Calculations on CoZnO<sub>2</sub> (cobalt zinc oxide) in R-3m with PBEsol yield a unit cell volume (hexagonal axes) of 112.9 Å³ and a number of formula units Z of 3.

With r2SCAN, we obtain for NiSnGe in F-43m a unit cell volume of 212.6 Å³ and a number of atoms in the cell of 12.

Calculations on CaNi<sub>2</sub>Ga intermetallic in P6<sub>3</sub>/mmc with r²SCAN+rVV10 yield a unit cell volume (Z = 2) of 140.1 Å³.

With EAM (force field), we obtain for Au<sub>2</sub>Cu<sub>3</sub> intermetallic in R-3m a unit cell volume (hexagonal axes) of 222.6 Å³, a number of atoms in the cell of 15 and a volume per atom of 14.84 Å³.

Calculations on KSn<sub>2</sub>SbTe in R3m with r²SCAN+rVV10 yield a unit cell volume (hexagonal axes) of 504.3 Å³ and a number of atoms in the cell of 15.

With r2SCAN, we obtain for Sc3SnN2 in P63/mmc a unit cell volume of 179.9 Å³ and a number of atoms in the cell of 12.

With PET-OMat-S (machine-learned potential), we obtain for γ′-Ni<sub>4</sub>N a unit cell volume of 51.54 Å³, a number of formula units Z of 1 and a volume per atom of 10.31 Å³.

With HISS, we obtain for MgLa<sub>2</sub>SnO<sub>6</sub> (magnesium lanthanum tin oxide) in R-3 a unit cell volume (hexagonal axes, 30 atoms) of 380.5 Å³.

With SevenNet-l3i5 (machine-learned potential), we obtain for PtCu<sub>15</sub> intermetallic in P-6m2 a unit cell volume (Z = 1) of 193.7 Å³.

Calculations on Ni5PbGe in P4/mmm with LDA yield a unit cell volume (7 atoms) of 88.45 Å³.

With HSE06, we obtain for Pb<sub>2</sub>SnGeAs<sub>4</sub> in I-4 a unit cell volume (16 atoms) of 454.3 Å³.

With PBEsol, we obtain for Ce<sub>2</sub>Cu<sub>3</sub>Zn intermetallic in Cm a unit cell volume (12 atoms) of 212.6 Å³ and a volume per atom of 17.71 Å³.

With PBEsol, we obtain for Zr3SiO8 in I-42m a unit cell volume of 254.7 Å³ and a number of atoms in the cell of 24.

With r2SCAN, we obtain for Ba4ZrN4 in P-1 a unit cell volume (Z = 2) of 406.3 Å³ and a volume per atom of 22.57 Å³.

With LDA, we obtain for Cd2HgZnSe4 in I-4 a unit cell volume of 416.1 Å³ and a number of atoms in the cell of 16.

With r2SCAN, we obtain for Lu<sub>2</sub>AuO<sub>2</sub>I<sub>3</sub> in P-1 a unit cell volume (Z = 2) of 472.3 Å³.

With HSE06+D3, we obtain for Sr<sub>2</sub>CaH<sub>6</sub> (strontium calcium hydride) in P-3m1 a unit cell volume of 133.5 Å³ and a number of atoms in the cell of 9.

Calculations on HfTi<sub>2</sub>Co<sub>3</sub>Ge<sub>2</sub>Si in Pm with MACE-MPA-0 (machine-learned potential) yield a unit cell volume (Z = 1) of 126.3 Å³.

Calculations on YAuZn2Ga in I-4m2 with SevenNet-l3i5 (machine-learned potential) yield a unit cell volume (Z = 2) of 191.5 Å³ and a volume per atom of 19.15 Å³.

Calculations on Mg<sub>12</sub>CdAgIn<sub>2</sub> intermetallic in I4/mmm with MACE-MPA-0 (machine-learned potential) yield a unit cell volume (Z = 2) of 702.2 Å³.

With PET-OMat-S (machine-learned potential), we obtain for TbB6 in Pm-3m a unit cell volume of 68.77 Å³ and a number of formula units Z of 1.

Calculations on CoPtGeSi in Pm with r2SCAN yield a unit cell volume (8 atoms) of 112.1 Å³.

With HSE06, we obtain for GdGa<sub>3</sub>O<sub>6</sub> (gadolinium gallium oxide) in R3 a unit cell volume (hexagonal axes, Z = 3) of 321.7 Å³ and a volume per atom of 10.72 Å³.

With revTPSS, we obtain for Sn<sub>3</sub>Ge<sub>4</sub>Si<sub>3</sub> in Cm a unit cell volume of 510.8 Å³, a number of formula units Z of 2 and a volume per atom of 25.54 Å³.

Calculations on Ag<sub>2</sub>CuAl intermetallic in P4/mmm with PET-MAD-S 1.6 (machine-learned potential) (remark: doubtful: it relaxed to a cell whose proportions differ from the given one's by over 8%) yield a unit cell volume of 60.58 Å³ and a number of atoms in the cell of 4.

Calculations on L12 FePt<sub>3</sub> with PBEsol yield a unit cell volume of 57.16 Å³ and a number of formula units Z of 1.

Calculations on HgPb<sub>3</sub>F<sub>8</sub> (mercury lead fluoride) in Pm-3m with PET-OMAD-S (machine-learned potential) yield a unit cell volume of 195.2 Å³ and a number of formula units Z of 1.

With PBE+D3(BJ), we obtain for MoReS<sub>2</sub>Se<sub>2</sub> in P3m1 a unit cell volume (6 atoms) of 108.8 Å³.

Calculations on LiMgBN<sub>2</sub> in I-4m2 with SevenNet-0 (machine-learned potential) yield a unit cell volume (10 atoms) of 129.2 Å³.

With r2SCAN, we obtain for Sr<sub>3</sub>LaMgIn<sub>3</sub> intermetallic in R3m a unit cell volume (hexagonal axes, 24 atoms) of 795.3 Å³ and a volume per atom of 33.14 Å³.

With PBEsol, we obtain for Cd5Hg2Se7 in R3m a unit cell volume (hexagonal axes) of 1196 Å³ and a number of formula units Z of 3.

With r2SCAN, we obtain for Tl<sub>3</sub>Mn<sub>4</sub>F<sub>13</sub> (thallium manganese fluoride) in I4/mmm a unit cell volume of 556.4 Å³, a number of atoms in the cell of 40 and a volume per atom of 13.91 Å³.